Simulation summary

Ce2Ni2In [#127] was studied in r2SCAN meta-GGA, where its plasma frequency equals 2.60 eV, its rms Fermi velocity equals 2.04 ×10⁵ m/s, its resistivity times mean free path equals 15.6 ×10⁻¹⁶ Ω m², its lowest plasma frequency equals 2.40 eV, its highest plasma frequency equals 2.96 eV and its resistivity times mean free path along best axis equals 12.5 ×10⁻¹⁶ Ω m².